Computed values

compound & symmetry & method & remark & result \\
\hline
Li₂Ba₃Pb₅ & Immm & r²SCAN & - & cell volume V 685.4 Å³; number of formula units Z 2 \\
Hf₂ZrS₄Te₂ & P3m1 & rev-vdW-DF2 & - & cell volume V (Z = 1) 221.2 Å³ \\
RhPdAs & P6̄2m & GGA-PBEsol & - & cell volume V 131.1 Å³; number of atoms in the cell 9; volume per atom 14.56 Å³ \\
HfCoGe & Pnma & r²SCAN & - & cell volume V 181.4 Å³; number of atoms in the cell 12 \\
nickel monoaluminide & Pmmn & PET-OMAD-S (machine-learned potential) & - & cell volume V 48.85 Å³; number of atoms in the cell 4; volume per atom 12.21 Å³ \\
InAlO3 & C2/m & GGA-PBEsol & - & cell volume V 237.1 Å³; number of atoms in the cell 20; volume per atom 11.85 Å³ \\
Ba2SnTiO6 & Fm-3m & GGA-PBE & - & cell volume V 555.2 Å³; number of atoms in the cell 40 \\
TiMo₃N₄ & P6̄m2 & r²SCAN-L & - & cell volume V 80.07 Å³; number of formula units Z 1 \\
RbAuSe & Cmcm & HSE & - & cell volume V (12 atoms) 415.2 Å³ \\
Mn₅Ge & Cmmm & r²SCAN & - & cell volume V 177.0 Å³; number of formula units Z 2 \\
In₄AlN₅ & I4̄m2 & GFN1-xTB (tight binding) & - & cell volume V 324.2 Å³; number of formula units Z 2 \\
ZrTiN₂ & R3̄m & PET-OMAD-S (machine-learned potential) & - & cell volume V (hexagonal axes) 126.5 Å³; number of formula units Z 3; volume per atom 10.54 Å³ \\
Cd₆Se₅Te & P31m & PET-OMAD-S (machine-learned potential) & - & cell volume V (Z = 1) 349.2 Å³ \\
HfMo6P4 & P-6m2 & vdW-DF3-opt1 & - & cell volume V (Z = 1) 161.0 Å³; volume per atom 14.64 Å³ \\
Sc2CrFe5B2 & P4212 & r²SCAN & - & cell volume V (Z = 2) 242.2 Å³ \\
ordered Hf₂.₅Zr₀.₅Fe & Cm & SevenNet-0 (machine-learned potential) & - & cell volume V (16 atoms) 313.3 Å³ \\
cubic BaF2 & Fm-3m & r²SCAN0 & - & cell volume V (Z = 4) 235.4 Å³; volume per atom 19.62 Å³ \\
NiCu₁₀ZnGe₄ & P2₁/m & HSE & - & cell volume V 408.3 Å³; number of formula units Z 2 \\
Ga₂OF₄ & P3̄c1 & r²SCAN & - & cell volume V 470.4 Å³; number of atoms in the cell 42 \\
β-MnO2 & P42/mnm & CHGNet 0.3.0 (machine-learned potential) & not the ground state & cell volume V (Z = 2) 58.69 Å³ \\
Zr₃SiO₈ & Amm2 & SevenNet-l3i5 (machine-learned potential) & - & cell volume V 273.0 Å³; number of atoms in the cell 24; volume per atom 11.38 Å³ \\
Cu₆ZnAl₃ & P2₁/m & r²SCAN & - & cell volume V (Z = 2) 249.8 Å³ \\
Sc₂BC₂ & I4/mmm & r²SCAN+rVV10 & - & cell volume V 117.7 Å³; number of atoms in the cell 10 \\
KHf₂N₃ & I4/mmm & r²SCAN & - & cell volume V (12 atoms) 183.6 Å³ \\
Bi₂SeTe₂ & Cm & GFN1-xTB (tight binding) & - & cell volume V (Z = 4) 529.3 Å³ \\
TlCuZrTe₂Se & Cmcm & r²SCAN+rVV10 & - & cell volume V (24 atoms) 625.4 Å³ \\
BiMgTeI3 & P3m1 & r²SCAN+rVV10 & - & cell volume V 220.0 Å³; number of formula units Z 1; volume per atom 36.66 Å³ \\
tantalum digermanide & I4/mcm & PET-OMat-S (machine-learned potential) & - & cell volume V 219.7 Å³; number of atoms in the cell 12; volume per atom 18.31 Å³ \\
MgAg₂TeSe₄ & Imma & SevenNet-0 (machine-learned potential) & - & cell volume V 740.9 Å³; number of atoms in the cell 32 \\
HfTi2S3Se3 & P3m1 & r²SCAN+D3(BJ) & - & cell volume V (Z = 1) 194.5 Å³ \\
Pb₂TeO₅ & C2/m & MACE-MPA-0 (machine-learned potential) & - & cell volume V 600.0 Å³; number of formula units Z 4 \\
Pb3O2 & Pbcm & r²SCAN+rVV10 & - & cell volume V 1721 Å³; number of atoms in the cell 80; volume per atom 21.51 Å³ \\